{"compound": "monoclinic hafnium oxide", "space_group": "No. 14", "system": "V_O–Si_Hf", "method": "HSE06", "metastable transition level above valence band (+2/+1) [eV]": 4.27, "metastable transition level below conduction band (+2/+1) [eV]": 1.42, "metastable transition level above valence band (+1/0) [eV]": 3.75, "metastable transition level below conduction band (+1/0) [eV]": 1.94, "metastable transition level above valence band (-2/-3) [eV]": 5.37, "metastable transition level below conduction band (-2/-3) [eV]": 0.32}
{"compound": "theta-Al2O3", "space_group": "C2/m", "system": "Ga on Al's site next to N on O's site", "method": "HSE06", "metastable transition level above valence band (+3/+2) [eV]": 0.42, "metastable transition level below conduction band (+3/+2) [eV]": 6.15}
{"compound": "α-quartz germanium dioxide", "system": "Hf_Ge–F_O", "method": "r2SCAN", "remark": "F_O–Hf_Ge(-1) has rearranged away from the named sites", "metastable transition level above valence band (0/-1) [eV]": 2.84}
{"compound": "β-silicon nitride", "system": "O_i–Mg_Si", "method": "r2SCAN", "remark": "the host may rearrange around Mg_Si–O_i(-4); Mg_Si–O_i(-4) may not be converged; Mg_Si–O_i can rearrange into a lower defect", "metastable transition level above valence band (-3/-4) [eV]": 2.45}
{"compound": "ordered Hf0.5Zr0.5O2", "space_group": "No. 7", "system": "Mg_Hf–F_O, atomically ordered alloy", "method": "r2SCAN", "remark": "the host may rearrange around F_O–Mg_Hf(+1)", "metastable transition level above valence band (+1/0) [eV]": 0.68}
{"compound": "periclase (magnesium oxide)", "system": "Ga_Mg–B_Mg", "method": "HSE06", "remark": "B_Mg–Ga_Mg(-2) has rearranged away from the named sites", "metastable transition level above valence band (-1/-2) [eV]": 5.63, "metastable transition level below conduction band (-1/-2) [eV]": 0.91}
{"compound": "quartz (silica)", "space_group": "No. 154", "system": "Ge_Si–Ge_Si", "method": "HSE06", "remark": "Ge_Si–Ge_Si(-2) has rearranged away from the named sites; some electrons of Ge_Si–Ge_Si(-2) may be the host's own; the host may rearrange around Ge_Si–Ge_Si(-2)", "metastable transition level above valence band (-1/-2) [eV]": 7.00, "metastable transition level below conduction band (-1/-2) [eV]": 0.78}
{"compound": "4H-SiC", "space_group": "P63mc", "system": "P on C's site next to interstitial F", "method": "HSE06", "remark": "P_C–F_i(+2) is lower with its parts further apart", "metastable transition level above valence band (+2/+1) [eV]": 0.96, "metastable transition level below conduction band (+2/+1) [eV]": 2.18}